formula	symmetry	system	method	remark	result
La<sub>2</sub>Bi<sub>2</sub>Th<sub>5</sub>O<sub>10</sub>	I4/mmm, #139	-	hybrid DFT (HSE06)	-	magnetic moment 0.0 μB per atom
YIrC<sub>2</sub>	Amm2, #38	-	DFT (r2SCAN)	-	mean Bader charge (Y) 1.92 e; mean Bader charge (Ir) -0.34 e; mean Bader charge (C) -0.79 e
Sc<sub>2</sub>Ni<sub>4</sub>Al<sub>3</sub>	Cmce, #64	-	DFT (r2SCAN)	-	electrons per atom (filled shells, Sc 3d) 1.8; band centre from the Fermi level (filled shells, Sc 3d) -2.18 eV; electrons per atom (filled shells, Ni 3d) 8.9; band centre from the Fermi level (filled shells, Ni 3d) -2.16 eV; electrons per atom (filled shells, Al 3p) 2.5; band centre from the Fermi level (filled shells, Al 3p) -3.33 eV
SnHPO<sub>3</sub>	Cc, #9	-	r2SCAN+rVV10 and r2SCAN	signs depend on the cell's orientation	piezoelectric stress coefficient (e31) 0.32 C/m²; piezoelectric stress coefficient (e32) 0.34 C/m²; piezoelectric stress coefficient (e33) 0.66 C/m²; piezoelectric stress coefficient (e35) 0.02 C/m²
LuCuO2	R-3m	-	hybrid DFT (HSE06)	-	calculated least direct gap 4.08 eV; calculated band gap with spin-orbit coupling 3.90 eV
C8H8CuN6O4	P21/c	-	r2SCAN+rVV10	-	electron mass (along c) 1.6 m_e; electron mass (along b) 1.7 m_e
NbNiSe<sub>3</sub>	P2<sub>1</sub>/m, #11	-	r2SCAN+rVV10	-	interband ε2 (3 eV) 9.0; interband ε2 (5 eV) 6.1
ThIrGa	P-62m	-	DFT (r2SCAN)	-	shear modulus 48.6 GPa; Young's modulus 131 GPa; Poisson ratio 0.35; density 13.3 g/cm³; hydrostatic bulk modulus 138 GPa; universal anisotropy index 0.11
LuScGa<sub>2</sub>O<sub>6</sub>	P-3, #147	-	DFT (r2SCAN)	-	formation energy -3.0 eV per atom
Ca2PdZn3Al4	P-4m2	neutral Ca vacancy, 30-atom cell	hybrid DFT (HSE06)	doubtful	density of states within about 0.4 eV of the Fermi level 0.423 states/eV per atom
MgHgTe<sub>2</sub>	R3m, #160	-	HSE06 + spin-orbit coupling	-	undoped conductivity over relaxation time (a, 600 K) 0.0025 ×10¹⁸ per Ω m s; undoped conductivity over relaxation time (a, 900 K) 0.051 ×10¹⁸ per Ω m s; undoped conductivity over relaxation time (c, 600 K) 0.0012 ×10¹⁸ per Ω m s; undoped conductivity over relaxation time (c, 900 K) 0.026 ×10¹⁸ per Ω m s
Co8IrS8	Fm-3m	-	hybrid DFT (HSE06)	-	sizes of the largest moments within atomic spheres (Co) 1.98 μB; sizes of the largest moments within atomic spheres (S) 0.11 μB
CoO	P4<sub>2</sub>/mmc, #131	cell parameters taken from CrO	DFT (r2SCAN)	doubtful: the cells may be in different spin or electronic states, so their differences needn't come from the stated change	lowest optical phonon at the zone centre (negative if imaginary) 160.4 cm⁻¹
Sr<sub>4</sub>AlNbO<sub>8</sub>	P2<sub>1</sub>/c, #14	-	DFT (r2SCAN)	-	elastic constant (C11) 173 GPa; elastic constant (C12) 69.2 GPa; elastic constant (C13) 58.9 GPa; elastic constant (C22) 150 GPa; elastic constant (C23) 72.8 GPa; elastic constant (C33) 157 GPa
Li<sub>8</sub>SrCd<sub>4</sub>	I4/mmm, #139	-	DFT (r2SCAN)	-	plasma frequency 5.26 eV; rms Fermi velocity 7.08 ×10⁵ m/s; resistivity times mean free path 13.5 ×10⁻¹⁶ Ω m²; lowest plasma frequency 4.45 eV; highest plasma frequency 6.59 eV; resistivity times mean free path along best axis 9.41 ×10⁻¹⁶ Ω m²
C	Fd-3m, #227	-	r2SCAN with HSE06 band edges	-	p type limit above valence band -2.45 eV; n type limit below conduction band -1.04 eV
cubic LaS(100) deposited on InSe(0001) [P-6m2]	-	-	r2SCAN+rVV10	this method failed a lab check: work of separation	work of separation 0.852 J/m²
InB5O8(OH)2	C2	-	DFT (r2SCAN)	-	rms displacement at 298 K (In, a) 0.059 Å; rms displacement at 298 K (In, b) 0.063 Å; rms displacement at 298 K (In, c) 0.056 Å; rms displacement at 298 K (H, a) 0.142 Å; rms displacement at 298 K (H, b) 0.136 Å; rms displacement at 298 K (H, c) 0.117 Å
Na<sub>5</sub>Pd<sub>2</sub>Tl<sub>5</sub>	R-3m, #166	-	Meep, on r2SCAN	-	wire grid's extinction ratio at 365 nm 17.7 dB; wire grid's transmittance at 365 nm 62 %
NaSrAmWO<sub>6</sub>	Cm, #8	-	DFT (r2SCAN)	-	nearest neighbours (W–O) 1.88 Å; nearest neighbours (Na–O) 2.26 Å; nearest neighbours (Am–O) 2.34 Å; nearest neighbours (Sr–O) 2.43 Å
Sc<sub>2</sub>Co<sub>5</sub>GaSi<sub>2</sub>	P4/mbm, #127	-	DFT (r2SCAN)	-	states at the Fermi level 0.43 per eV per atom
C<sub>8</sub>H<sub>12</sub>N<sub>2</sub>O<sub>4</sub>S<sub>2</sub>Zn	P2<sub>1</sub>, #4	-	r2SCAN+rVV10	-	volume 9 Å³ per atom
Cs<sub>2</sub>KNaS<sub>2</sub>	Ibam, #72	-	r2SCAN+rVV10	-	hole mass (along c) 1.7 m_e; hole mass (along a) 5.1 m_e; hole mass (along b) 19 m_e
(011)-oriented SrV<sub>3</sub>O<sub>7</sub> surface	Pmmn, #59	outermost layer 2 O, subsurface Sr	r2SCAN+U	-	calculated gap at face 1.52 eV